LaRuGe (P4/nmm) | isotropic Eliashberg theory in PBEsol | superconducting critical temperature T_c from the isotropic Eliashberg equations 0.8 K